Computed values

At the r²SCAN+rVV10 level, RbLaSe2 (R-3m) (at 300 K) shows a frequency below which heat is carried in 100 nm grains (50%) of 59 cm-1 and a frequency below which heat is carried in 100 nm grains (90%) of 134 cm-1.
At the r2SCAN meta-GGA level, SrB$_5$O$_7$F$_3$ (No. 36) (600 K) shows a frequency below which heat is carried in 100 nm grains (90%) of 728 cm-1.
According to r2SCAN meta-GGA, SrCa$_4$(PO$_4$)$_3$F (No. 173) (600 K) has a frequency below which heat is carried in 100 nm grains (50%) of 66 cm-1 and a frequency below which heat is carried in 100 nm grains (90%) of 328 cm-1.
At the r2SCAN meta-GGA level, Al2CS (I-42d) (at 600 K) shows a frequency below which heat is carried in 100 nm grains (50%) of 157 cm-1 and a frequency below which heat is carried in 100 nm grains (90%) of 288 cm-1.
At the r2SCAN meta-GGA level, Mn$_{11}$Pd$_{21}$ (No. 123) (300 K) shows a frequency below which heat is carried in 100 nm grains (50%) of 70 cm-1 and a frequency below which heat is carried in 100 nm grains (90%) of 148 cm-1.
At the r2SCAN meta-GGA level, calcium zirconium trioxide (No. 161) (600 K) shows a frequency below which heat is carried in 100 nm grains (50%) of 99 cm-1 and a frequency below which heat is carried in 100 nm grains (90%) of 279 cm-1.
According to r2SCAN meta-GGA, X1-thulium monosilicate (600 K) has a frequency below which heat is carried in 100 nm grains (50%) of 59 cm-1 and a frequency below which heat is carried in 100 nm grains (90%) of 359 cm-1.
At the r2SCAN meta-GGA level, MgMnMo$_2$N$_4$ (No. 13) (300 K) shows a frequency below which heat is carried in 100 nm grains (50%) of 195 cm-1 and a frequency below which heat is carried in 100 nm grains (90%) of 313 cm-1.
According to r²SCAN+U, MgMnInO4 (P4122) (at 600 K) has a frequency below which heat is carried in 100 nm grains (50%) of 81 cm-1 and a frequency below which heat is carried in 100 nm grains (90%) of 228 cm-1.
At the r²SCAN+U level, Mn$_6$SbO$_{12}$ (No. 148) (300 K) shows a frequency below which heat is carried in 100 nm grains (50%) of 67 cm-1 and a frequency below which heat is carried in 100 nm grains (90%) of 223 cm-1.
At the r2SCAN meta-GGA level, Cu$_3$TaTeSe$_2$S (No. 8) (600 K) shows a frequency below which heat is carried in 100 nm grains (50%) of 39 cm-1 and a frequency below which heat is carried in 100 nm grains (90%) of 66 cm-1.
According to r2SCAN meta-GGA, copper(II) aluminate (No. 8) (300 K) has a frequency below which heat is carried in 100 nm grains (50%) of 87 cm-1 and a frequency below which heat is carried in 100 nm grains (90%) of 307 cm-1.
At the r2SCAN meta-GGA level, PtSr2SbO6 (C2/m, no. 12) (300 K) shows a frequency below which heat is carried in 100 nm grains (50%) of 73 cm-1 and a frequency below which heat is carried in 100 nm grains (90%) of 246 cm-1.
According to r2SCAN meta-GGA, CuScS2 (Pnma) (at 300 K) has a frequency below which heat is carried in 100 nm grains (50%) of 55 cm-1 and a frequency below which heat is carried in 100 nm grains (90%) of 213 cm-1.
At the r2SCAN meta-GGA level, Sr$_2$Ag(BO$_3$)$_2$ (No. 12) (600 K) shows a frequency below which heat is carried in 100 nm grains (50%) of 71 cm-1 and a frequency below which heat is carried in 100 nm grains (90%) of 325 cm-1.
According to r²SCAN+rVV10, SbP$_5$ (No. 8) (300 K) has a frequency below which heat is carried in 100 nm grains (50%) of 98 cm-1 and a frequency below which heat is carried in 100 nm grains (90%) of 224 cm-1.
According to r2SCAN meta-GGA, AuRhS$_2$ (No. 166) (600 K) has a frequency below which heat is carried in 100 nm grains (50%) of 105 cm-1 and a frequency below which heat is carried in 100 nm grains (90%) of 195 cm-1.
According to r2SCAN meta-GGA, Cd2OS (Cmc21) (at 300 K) has a frequency below which heat is carried in 100 nm grains (50%) of 53 cm-1 and a frequency below which heat is carried in 100 nm grains (90%) of 220 cm-1.
According to r²SCAN+rVV10, Cs$_4$RuO$_4$ (No. 12) (300 K) has a frequency below which heat is carried in 100 nm grains (50%) of 40 cm-1 and a frequency below which heat is carried in 100 nm grains (90%) of 315 cm-1.
According to r²SCAN+rVV10, RbAgZrSeS$_2$ (No. 11) (300 K) has a frequency below which heat is carried in 100 nm grains (50%) of 37 cm-1 and a frequency below which heat is carried in 100 nm grains (90%) of 182 cm-1.
According to r²SCAN+rVV10, CrZr3S8 (R-3m) (at 600 K) has a frequency below which heat is carried in 100 nm grains (50%) of 39 cm-1 and a frequency below which heat is carried in 100 nm grains (90%) of 112 cm-1.
At the r2SCAN meta-GGA level, CaInAlS$_4$ (No. 63) (600 K) shows a frequency below which heat is carried in 100 nm grains (50%) of 54 cm-1 and a frequency below which heat is carried in 100 nm grains (90%) of 171 cm-1.
According to r2SCAN meta-GGA, BaMnPtO$_6$ (No. 149) (600 K) has a frequency below which heat is carried in 100 nm grains (50%) of 68 cm-1 and a frequency below which heat is carried in 100 nm grains (90%) of 260 cm-1.
According to r²SCAN+U, Nd$_3$FeO$_6$ (No. 36) (300 K) has a frequency below which heat is carried in 100 nm grains (50%) of 61 cm-1 and a frequency below which heat is carried in 100 nm grains (90%) of 184 cm-1.